First-principles data

With DFT (PBE), we obtain for NiAs-type ZrTe (space group P63/mmc) a magnetic moment of 0.00 μB per atom. With DFT (r2SCAN), we obtain for ScSrCl5 (space group P2_12_12_1) a magnetic moment of 0.00 μB per atom.